crystal, space group, theory, result
GaNO4, No. 154, SevenNet-l3i5 (machine-learned potential), unit cell volume (Z = 3) 192.3 Å³
TiGa, No. 129, WC, conventional cell volume 64.40 Å³; number of formula units Z 2
GaSbO3, No. 148, r2SCAN+D4, "volume of the conventional unit cell (hexagonal axes, Z = 6) 441.9 Å³"
Sn4Ge3Si3, R3m, GFN1-xTB (tight binding), cell volume (hexagonal axes) 806.5 Å³; number of formula units Z 3
trirutile cobalt antimonate, -, DFT-PBE, unit cell volume (Z = 2) 211.3 Å³
sodium hydrosulfide (NaHS), No. 5, PET-OMAD-S (machine-learned potential), volume of the conventional unit cell (Z = 4) 259.7 Å³
LaBiFe2O6, No. 155, DFT-r2SCAN, volume of the unit cell (hexagonal axes) 364.2 Å³; number of formula units Z 3
α-LiSiNO, -, PET-OMat-S+D3(BJ) (machine-learned potential), conventional cell volume (16 atoms) 155.2 Å³
Eu3In2P4, No. 58, rev-vdW-DF2, volume of the conventional unit cell 440.5 Å³; number of formula units Z 2; volume per atom 24.47 Å³
BeHg4Se5, I-4, DFT-PBEsol, cell volume V 516.1 Å³; number of formula units Z 2
Cs2SiCl4Br2, No. 139, DFT-HSE06, unit cell volume (Z = 2) 597.9 Å³; volume per atom 33.22 Å³
Sr15NiCo8Nb8O48, No. 1, r2SCAN+U, volume of the conventional unit cell (80 atoms) 991.2 Å³; volume per atom 12.39 Å³
SrCaSi4O10, No. 1, DFT-HSE06, cell volume V 165.6 Å³; number of formula units Z 1
TiTa2W5, No. 139, DFT-r2SCAN, conventional cell volume 261.0 Å³; number of atoms in the cell 16
manganese telluride (MnTe), No. 166, DFT-PBEsol, unit cell volume (hexagonal axes) 136.2 Å³; number of atoms in the cell 6
Hg2AlGa3Se4, No. 8, PET-MAD-S 1.6 (machine-learned potential), cell volume (20 atoms) 548.4 Å³